Hf3Sn2C2 (space group R-3m); r²SCAN; density 10.33 g/cm³; cohesive energy 6.50 eV/atom; states at Fermi level 0.651 per eV per atom
BaRhSbO6 (space group P312); r²SCAN; energy above hull 50 meV/atom; cohesive energy 4.67 eV/atom; density 5.48 g/cm³; formation energy with spin-orbit coupling -1.663 eV/atom
MnFeCo2 (space group I-4m2, tetragonal); AM05 (remark: doubtful: it includes the strain energy of another functional's geometry); formation energy 0.07 eV per atom
BaSr3S4 (space group Cmmm, orthorhombic); PBEsol (remark: doubtful); mean electron effective mass 0.41 electron masses
GaSeI (space group C2/m, monoclinic); rVV10; volume 31.9 Å³ per atom
MnPt2Zn6 (space group C2/m, monoclinic); r²SCAN; calculated band gap 0.00 eV
LiCuNiF6 (space group P42nm, tetragonal); r²SCAN+U; nearest neighbours (Cu–F) 1.90 Å; nearest neighbours (Ni–F) 1.98 Å; nearest neighbours (Li–F) 1.99 Å
Sn3Ge2Si3 (space group P3m1), neutral Si vacancy (site 3 of 3), 32-atom cell; PBEsol; density of states within about 0.4 eV of the Fermi level 0.253 states/eV per atom